DFT results

r2SCAN+U run on Mn2AlO2(PO4) [C2, monoclinic] finished: net magnetic moment = 0.00 μB/atom
r2SCAN run on CaBi2F8 [I4/mmm, tetragonal] finished: net magnetic moment = 0.00 μB/atom
r2SCAN run on Fe2BeSi [P4/mmm] finished: net magnetic moment = 0.00 μB/atom
r2SCAN run on Rb2Ti3O7 [C2/m, monoclinic] finished: net magnetic moment = 0.00 μB/atom
r2SCAN run on TiAl4 [I4/m, tetragonal] finished: net magnetic moment = 0.00 μB/atom
r2SCANh run on Li3As [P63/mmc] finished: net magnetic moment = 0.00 μB/atom
r2SCAN run on Nb5TcSi2 [I4/mcm, tetragonal] finished: net magnetic moment = 0.00 μB/atom
r2SCAN run on Ni3Zn [I4/mmm, tetragonal] finished: net magnetic moment = 0.32 μB/atom